| Crystal | Symmetry | Theory | Result |
|---|---|---|---|
| LiMg2Ag | Fm-3m, no. 225 | r2SCAN+D4 | volume of the unit cell 288.3 Å³; number of formula units Z 4; volume per atom 18.02 Å³ |
| Te3SeO8 | Ama2, no. 40 | r2SCAN+D3(BJ) | cell volume V 756.4 Å³; number of atoms in the cell 48 |
| Cd4BeTe5 | I-4, no. 82 | vdW-DF3-opt2 | volume of the conventional unit cell (Z = 2) 638.2 Å³ |
| LaY2Cu | P4mm, no. 99 | r2SCAN+SOC | unit cell volume 114.8 Å³; number of atoms in the cell 4; volume per atom 28.71 Å³ |
| Ga4AlAsPSb3 | P1, no. 1 | PBE | unit cell volume 266.3 Å³; number of atoms in the cell 10 |
| GeSi2 | Imma | r2SCAN | unit cell volume 251.0 Å³; number of formula units Z 4 |
| Hf3Fe8Ge | R3m, no. 160 | r2SCAN | unit cell volume (hexagonal axes, 36 atoms) 505.4 Å³ |
| zinc-blende magnesium selenide | F-43m, no. 216 | rSCAN | cell volume 209.1 Å³; number of formula units Z 4; volume per atom 26.14 Å³ |
| Pd8Sn2As | P4/mmm, no. 123 | r2SCAN | conventional cell volume 177.5 Å³; number of atoms in the cell 11 |
| Sc5C3N | P63mc, no. 186 | r2SCAN | cell volume 280.2 Å³; number of formula units Z 2 |
| BiW2Se2S2BrCl2 | P1, no. 1 | r2SCAN | unit cell volume (Z = 2) 517.2 Å³; volume per atom 25.86 Å³ |
| CaAu2Al | R-3m, no. 166 | PBEsol | cell volume (hexagonal axes) 251.9 Å³; number of atoms in the cell 12 |